DFT results

Within r²SCAN, tetragonal SrAlGe3 in I4mm is found to have a density of states at the Fermi level of 0.28 per eV per atom. tetragonal CaTaRh2 in P4/mmm was studied in r²SCAN, where its density of states at the Fermi level equals 0.68 per eV per atom.